Crystal  Symmetry  Case  Functional  Remark  Result  measured
MgBe2P2  P-3m1  -  r2SCAN + spin-orbit coupling  The undoped crystal's own electrons and holes change the coefficient by 10 μV/K or more up to 10¹⁸ per cm³ at 900 K, and the second set's often at heavier doping and lower temperature too. Those values hang on the gap, and on giving electrons and holes the same relaxation time. r2SCAN usually makes a gap too narrow. HSE06 gives these bands a gap of 1.26 eV  undoped conductivity over relaxation time (600 K) 0.00020 ×10¹⁸ per Ω m s; undoped conductivity over relaxation time (900 K) 0.012 ×10¹⁸ per Ω m s  -
LaUAs2  P4/mmm  -  SevenNet-0 (machine-learned potential)  -  energy of formation -1.12 eV/atom  -
PrRhO3  Pnma  -  HSE06  4f levels left out  calculated least direct gap 2.20 eV  -
Fe2Co3Pt2  C2/m  -  r²SCAN  -  magnetisation 1.62 T; spin polarisation at Fermi level -51 %  -
Pd9AuIn2  P4/mmm  -  r²SCAN  -  elastic constant (C11) 190 GPa; elastic constant (C12) 151 GPa; elastic constant (C13) 156 GPa; elastic constant (C33) 189 GPa; elastic constant (C44) 70.0 GPa; elastic constant (C66) 64.3 GPa  -
NaCu(SO4)2  C2/m  -  r²SCAN  -  volume 11.8 Å³/atom  -
Hf2AsP  R3m  -  r²SCAN  -  absorption of a small sphere in water (400 to 700 nm) 13 μm²/μm³; absorption of a small sphere in water (700 to 1350 nm) 4.7 μm²/μm³  -
CaYCuTe2Se  Cmcm  -  r2SCAN+rVV10  -  shear modulus 27.7 GPa; Young's modulus 70.7 GPa; Poisson ratio 0.27; density 5.63 g/cm³; hydrostatic bulk modulus 52.3 GPa; universal anisotropy index 0.47  -
CuIn5S8  F-43m  temperature: 300  Boltzmann equation in the hybrid HSE06  -  mean lattice thermal conductivity at 300 K by the Boltzmann equation in HSE06 2.81 W/(m K); lattice thermal conductivity in its worst direction at 300 K by the Boltzmann equation in HSE06 2.81 W/(m K); ratio of the best direction's lattice thermal conductivity to the worst's at 300 K by the Boltzmann equation in HSE06 1.00; mean width of the phonons, as a share of their frequency, in HSE06 at 300 K 3.0 %; share of the lattice thermal conductivity that is tunnelling between modes at 300 K by the Boltzmann equation in HSE06 9.81 %  -
CaBi2HfO6  R3  N_O center, crystallographic site 9b, atomic coordinates (0.01, 0.42, 0.78)  HSE06  -  transition level above valence band (+3/+2) 0.70 eV; transition level below conduction band (+3/+2) 3.58 eV  -
Rb2Mn3S4  Ibam  temperature: 300  Boltzmann equation in r2SCAN+rVV10  without scattering by spins  mean lattice thermal conductivity at 300 K by the Boltzmann equation in r2SCAN 1.88 W/(m K); lattice thermal conductivity in its worst direction at 300 K by the Boltzmann equation in r2SCAN 1.47 W/(m K); ratio of the best direction's lattice thermal conductivity to the worst's at 300 K by the Boltzmann equation in r2SCAN 1.50  -
BiMnO4  I41md  -  r2SCAN+U  -  elastic constant (C11) 272 GPa; elastic constant (C12) 19.3 GPa; elastic constant (C13) 125 GPa; elastic constant (C33) 352 GPa; elastic constant (C44) 66.2 GPa; elastic constant (C66) 23.5 GPa  -
Zr5GeSb2  I4/mcm  -  r²SCAN  -  states at the Fermi level 0.58 per eV per atom  -
MgIn12Sn6  R-3  -  r²SCAN  -  mean Bader basin volume (Mg) 7.5 Å³; mean Bader basin volume (In) 27.1 Å³; mean Bader basin volume (Sn) 31.1 Å³  -
CrIrO4  Cmmm  -  r²SCAN  -  shear modulus 114.6 GPa; Young's modulus 299 GPa  -
α-hexaboron monoxide  -  -  r²SCAN  -  distance to the next valence band 1.04 eV  -
NaEuAsS4  Ama2  temp. 300 K  r²SCAN  -  lattice thermal conductivity within one 100 nm grain (a) 0.44 W/(m K); lattice thermal conductivity within one 100 nm grain (b) 0.54 W/(m K); lattice thermal conductivity within one 100 nm grain (c) 0.48 W/(m K)  -
Nb2Ge  I4/mcm  -  r²SCAN  -  phonon-limited resistivity at 300 K 64.0 μΩ cm  -
sodalite-type Mg4P6N12S  -  (100) surface, terminated by a half layer of P, with 2 Mg beneath  r²SCAN  -  filled surface states above valence top 1.37 eV; empty surface states below conduction bottom 3.02 eV; tensile surface stress averaged over directions 3.0 N/m  -
WCoNi6  Fmmm  -  r²SCAN  -  density 11.1 g/cm³  -
Rb2ScPaSe4  P2/m  -  r2SCAN+rVV10  -  energy of formation -1.69 eV/atom  -
TaW3Se8  Pmm2  +0.8% biaxial strain parallel to (010)  rev-vdW-DF2  -  density of states within about 0.4 eV of the Fermi level 0.312 states/eV per atom; energy relative to the unstrained cell 1.706 meV/atom; mean in-plane stress, positive in tension 1.679 GPa  -
M'-lutetium orthotantalate  P2/c  -  r²SCAN  -  calculated band gap 4.63 eV  -
BaPt6B4  P-3m1  -  r²SCAN  -  states at Fermi level with spin-orbit coupling 0.31 per eV per atom  -
NdNiGe2  Cmcm  V_Ni⁰ center, Ni-rich regime  r²SCAN  -  defect formation energy 1.26 eV  -
C15H18FeLiN  P-1  57Fe Mössbauer effect  r2SCAN+rVV10  -  isomer shift against α-iron (Fe) 0.39 mm/s; quadrupole splitting (Fe) 1.84 mm/s; field gradient Vzz (Fe) 10.9 ×10²¹ V/m²; field gradient's asymmetry (Fe) 0.25  -
CaCu  P21/m  (101) surface, Cu-terminated, with 4 Ca beneath  r²SCAN  -  outer atoms move out from slab middle (Cu) -0.21 Å  -
Ba3Y2O6  I4/mmm  Mg on Y's site  r2SCAN with HSE06 band edges  -  zero phonon line (electron capture at charge 0) 3.08 eV; relaxation energy (electron capture at charge 0) 1.10 eV; mean phonon energy (electron capture at charge 0) 46 meV; lower bound on the Huang Rhys factor (electron capture at charge 0) 23.7; classical barrier to nonradiative capture (electron capture at charge 0) 0.89 eV; emission peak if radiative (electron capture at charge 0) 1.98 eV  -
V2AlSb3  P-4m2  -  r²SCAN  -  states at the Fermi level 0.22 per eV per atom  -
2H-carborundum  -  under +3.6% shear between [11-20] and [1-100]  LMBJ  -  calculated band gap 3.12 eV  unstrained SiC (2H, P63mc): band gap = 3.2 eV
Tl3Mo10O30  C2/m  -  r2SCAN+U  -  states at the Fermi level 0.013 per eV per atom  -
V4O3F9  C2  -  HSE06  -  sizes of the largest moments within atomic spheres (V) 1.12 μB; sizes of the largest moments within atomic spheres (O) 0.27 μB  -